DFT results

Ti3NS3 in No. 11
functional: r²SCAN
electric field gradient V_zz at N: -0.36 ×10²¹ V/m²
(V_xx − V_yy)/V_zz at the N site: 0.97
N quadrupolar coupling constant C_Q (absolute value): 0.176 MHz
highest N NQR frequency: 0.174 MHz

MgI2·2H2O in No. 12
functional: r²SCAN+rVV10
electric field gradient V_zz at Mg: -3.07 ×10²¹ V/m²
(V_xx − V_yy)/V_zz at the Mg site: 0.09
Mg quadrupolar coupling constant C_Q (absolute value): 14.8 MHz
highest Mg NQR frequency: 4.42 MHz
electric field gradient V_zz at O: -15.8 ×10²¹ V/m²
(V_xx − V_yy)/V_zz at the O site: 0.64

CeVO4F in No. 12
functional: r²SCAN
electric field gradient V_zz at F: 3.49 ×10²¹ V/m²
(V_xx − V_yy)/V_zz at the F site: 0.20

Y2Cu3In5 in Ibam
functional: r²SCAN
electric field gradient V_zz at Y: 3.45 ×10²¹ V/m²
(V_xx − V_yy)/V_zz at the Y site: 0.17

La2Ir2Si2B in No. 12
functional: r²SCAN
electric field gradient V_zz at La: 7.11 ×10²¹ V/m²
(V_xx − V_yy)/V_zz at the La site: 0.20
La quadrupolar coupling constant C_Q (absolute value): 35.4 MHz
highest La NQR frequency: 7.55 MHz
electric field gradient V_zz at Si: 4.43 ×10²¹ V/m²
(V_xx − V_yy)/V_zz at the Si site: 0.09

Ni3In in I4/mmm
functional: r²SCAN
electric field gradient V_zz at In: -0.85 ×10²¹ V/m²
(V_xx − V_yy)/V_zz at the In site: 0.12
In quadrupolar coupling constant C_Q (absolute value): 15.9 MHz
highest In NQR frequency: 2.65 MHz

LaAc3Cr4O12 in No. 6
functional: r²SCAN+U
electric field gradient V_zz at La: -8.89 ×10²¹ V/m²
(V_xx − V_yy)/V_zz at the La site: 0.10
La quadrupolar coupling constant C_Q (absolute value): 44.3 MHz
highest La NQR frequency: 9.48 MHz

Y4InS2 in Cmcm
functional: r²SCAN+rVV10
electric field gradient V_zz at In: 6.70 ×10²¹ V/m²
(V_xx − V_yy)/V_zz at the In site: 0.10
In quadrupolar coupling constant C_Q (absolute value): 125 MHz
highest In NQR frequency: 20.8 MHz
electric field gradient V_zz at S: -1.17 ×10²¹ V/m²
(V_xx − V_yy)/V_zz at the S site: 0.78

K3Al(PO4)2 in No. 12
functional: r²SCAN
electric field gradient V_zz at Al: 0.81 ×10²¹ V/m²
(V_xx − V_yy)/V_zz at the Al site: 0.45
Al quadrupolar coupling constant C_Q (absolute value): 2.87 MHz
highest Al NQR frequency: 0.831 MHz
electric field gradient V_zz at P: -1.84 ×10²¹ V/m²
(V_xx − V_yy)/V_zz at the P site: 0.16

P2Se in No. 11
functional: r²SCAN+rVV10
electric field gradient V_zz at Se: -48.5 ×10²¹ V/m²
(V_xx − V_yy)/V_zz at the Se site: 0.28

ZnSnP4O12 in No. 15
functional: r²SCAN
electric field gradient V_zz at Zn: -2.68 ×10²¹ V/m²
(V_xx − V_yy)/V_zz at the Zn site: 0.83
Zn quadrupolar coupling constant C_Q (absolute value): 7.92 MHz
highest Zn NQR frequency: 2.16 MHz
electric field gradient V_zz at Sn: 4.80 ×10²¹ V/m²
(V_xx − V_yy)/V_zz at the Sn site: 0.45

Li2CeMoO4 in No. 119
functional: r²SCAN+U
electric field gradient V_zz at Mo: -7.27 ×10²¹ V/m²
(V_xx − V_yy)/V_zz at the Mo site: 0.00
Mo quadrupolar coupling constant C_Q (absolute value): 3.87 MHz
highest Mo NQR frequency: 1.16 MHz

NiCr2O4 in Ima2
functional: r²SCAN+U
electric field gradient V_zz at Ni: 5.99 ×10²¹ V/m²
(V_xx − V_yy)/V_zz at the Ni site: 0.12
Ni quadrupolar coupling constant C_Q (absolute value): 23.5 MHz
highest Ni NQR frequency: 11.8 MHz

Rb3Bi2ScSe6 in No. 12
functional: r²SCAN+rVV10
electric field gradient V_zz at Bi: -2.11 ×10²¹ V/m²
(V_xx − V_yy)/V_zz at the Bi site: 0.06
Bi quadrupolar coupling constant C_Q (absolute value): 21.6 MHz
highest Bi NQR frequency: 3.59 MHz
electric field gradient V_zz at Sc: 0.59 ×10²¹ V/m²
(V_xx − V_yy)/V_zz at the Sc site: 0.36

BaLaPd2Sb2 in No. 164
functional: r²SCAN+rVV10
electric field gradient V_zz at Sb: -15.1 ×10²¹ V/m²
(V_xx − V_yy)/V_zz at the Sb site: 0.00
Sb quadrupolar coupling constant C_Q (absolute value): 198 MHz
highest Sb NQR frequency: 59.3 MHz

YPt6Zn in No. 123
functional: r²SCAN
electric field gradient V_zz at Y: -0.95 ×10²¹ V/m²
(V_xx − V_yy)/V_zz at the Y site: 0.00
electric field gradient V_zz at Zn: -0.43 ×10²¹ V/m²
(V_xx − V_yy)/V_zz at the Zn site: 0.00
Zn quadrupolar coupling constant C_Q (absolute value): 1.25 MHz
highest Zn NQR frequency: 0.376 MHz

Ba2CrO5 in I4mm
functional: r²SCAN
electric field gradient V_zz at Ba: -4.44 ×10²¹ V/m²
(V_xx − V_yy)/V_zz at the Ba site: 0.51
Ba quadrupolar coupling constant C_Q (absolute value): 25.4 MHz
highest Ba NQR frequency: 13.2 MHz
electric field gradient V_zz at Cr: 6.02 ×10²¹ V/m²
(V_xx − V_yy)/V_zz at the Cr site: 0.00

Fr5AgSb2 in R-3m
functional: r²SCAN+rVV10
electric field gradient V_zz at Ag: -20.1 ×10²¹ V/m²
(V_xx − V_yy)/V_zz at the Ag site: 0.00
electric field gradient V_zz at Sb: 7.21 ×10²¹ V/m²
(V_xx − V_yy)/V_zz at the Sb site: 0.00
Sb quadrupolar coupling constant C_Q (absolute value): 94.6 MHz
highest Sb NQR frequency: 28.4 MHz

HoCuS2 in No. 62
functional: r²SCAN
electric field gradient V_zz at Cu: -3.03 ×10²¹ V/m²
(V_xx − V_yy)/V_zz at the Cu site: 0.04
Cu quadrupolar coupling constant C_Q (absolute value): 16.1 MHz
highest Cu NQR frequency: 8.06 MHz

VPdAsO in No. 129
functional: r²SCAN
electric field gradient V_zz at V: 3.85 ×10²¹ V/m²
(V_xx − V_yy)/V_zz at the V site: 0.00
V quadrupolar coupling constant C_Q (absolute value): 4.84 MHz
highest V NQR frequency: 1.04 MHz
electric field gradient V_zz at As: -10.3 ×10²¹ V/m²
(V_xx − V_yy)/V_zz at the As site: 0.00

CrP4O11 in No. 14
functional: r²SCAN+U
electric field gradient V_zz at Cr: -4.99 ×10²¹ V/m²
(V_xx − V_yy)/V_zz at the Cr site: 0.01
Cr quadrupolar coupling constant C_Q (absolute value): 18.1 MHz
highest Cr NQR frequency: 9.04 MHz

ScZrTiAl in No. 129
functional: r²SCAN
electric field gradient V_zz at Sc: -2.41 ×10²¹ V/m²
(V_xx − V_yy)/V_zz at the Sc site: 0.00
Sc quadrupolar coupling constant C_Q (absolute value): 12.8 MHz
highest Sc NQR frequency: 2.74 MHz
electric field gradient V_zz at Zr: 2.01 ×10²¹ V/m²
(V_xx − V_yy)/V_zz at the Zr site: 0.00

C4H4N4O2 in No. 56
functional: r²SCAN+rVV10
electric field gradient V_zz at O: -21.4 ×10²¹ V/m²
(V_xx − V_yy)/V_zz at the O site: 0.77
O quadrupolar coupling constant C_Q (absolute value): 13.3 MHz
highest O NQR frequency: 3.64 MHz

CsBiCuBr6 in No. 1
functional: r²SCAN+U+rVV10
electric field gradient V_zz at Cs: 1.92 ×10²¹ V/m²
(V_xx − V_yy)/V_zz at the Cs site: 0.65
Cs quadrupolar coupling constant C_Q (absolute value): 0.159 MHz
highest Cs NQR frequency: 0.033 MHz
electric field gradient V_zz at Bi: -12.8 ×10²¹ V/m²
(V_xx − V_yy)/V_zz at the Bi site: 0.93

Sc6FeBi2 in No. 189
functional: r²SCAN
electric field gradient V_zz at Fe: 2.47 ×10²¹ V/m²
(V_xx − V_yy)/V_zz at the Fe site: 0.00
electric field gradient V_zz at Bi: 0.11 ×10²¹ V/m²
(V_xx − V_yy)/V_zz at the Bi site: 0.00
Bi quadrupolar coupling constant C_Q (absolute value): 1.10 MHz
highest Bi NQR frequency: 0.183 MHz

magnesium tetrachloroaluminate (MgAl2Cl8) in No. 15
functional: r²SCAN+rVV10
electric field gradient V_zz at Mg: -0.27 ×10²¹ V/m²
(V_xx − V_yy)/V_zz at the Mg site: 0.20
Mg quadrupolar coupling constant C_Q (absolute value): 1.31 MHz
highest Mg NQR frequency: 0.391 MHz
electric field gradient V_zz at Al: -1.77 ×10²¹ V/m²
(V_xx − V_yy)/V_zz at the Al site: 0.43

BiCuS in No. 62
functional: r²SCAN
electric field gradient V_zz at Bi: 74.3 ×10²¹ V/m²
(V_xx − V_yy)/V_zz at the Bi site: 0.11
Bi quadrupolar coupling constant C_Q (absolute value): 758 MHz
highest Bi NQR frequency: 126 MHz
electric field gradient V_zz at Cu: 10.8 ×10²¹ V/m²
(V_xx − V_yy)/V_zz at the Cu site: 0.13

TlSc2IO8 in No. 65
functional: r²SCAN
electric field gradient V_zz at I: 1.97 ×10²¹ V/m²
(V_xx − V_yy)/V_zz at the I site: 0.57
I quadrupolar coupling constant C_Q (absolute value): 32.8 MHz
highest I NQR frequency: 9.31 MHz

RbCu2VS4 in Ama2
functional: r²SCAN
electric field gradient V_zz at Rb: -1.52 ×10²¹ V/m²
(V_xx − V_yy)/V_zz at the Rb site: 0.35
Rb quadrupolar coupling constant C_Q (absolute value): 4.90 MHz
highest Rb NQR frequency: 2.50 MHz
electric field gradient V_zz at V: -0.55 ×10²¹ V/m²
(V_xx − V_yy)/V_zz at the V site: 0.31

CrPd6Al in No. 65
functional: r²SCAN
electric field gradient V_zz at Cr: -1.27 ×10²¹ V/m²
(V_xx − V_yy)/V_zz at the Cr site: 0.84
Cr quadrupolar coupling constant C_Q (absolute value): 4.61 MHz
highest Cr NQR frequency: 2.56 MHz
electric field gradient V_zz at Al: 1.74 ×10²¹ V/m²
(V_xx − V_yy)/V_zz at the Al site: 0.10

SrMg3Ga2 in No. 12
functional: r²SCAN
electric field gradient V_zz at Sr: 1.37 ×10²¹ V/m²
(V_xx − V_yy)/V_zz at the Sr site: 0.74
Sr quadrupolar coupling constant C_Q (absolute value): 10.1 MHz
highest Sr NQR frequency: 1.61 MHz

Ca3Ag3Au2 in No. 189
functional: r²SCAN
electric field gradient V_zz at Ca: 1.87 ×10²¹ V/m²
(V_xx − V_yy)/V_zz at the Ca site: 0.48
Ca quadrupolar coupling constant C_Q (absolute value): 1.84 MHz
highest Ca NQR frequency: 0.385 MHz
electric field gradient V_zz at Ag: 9.65 ×10²¹ V/m²
(V_xx − V_yy)/V_zz at the Ag site: 0.76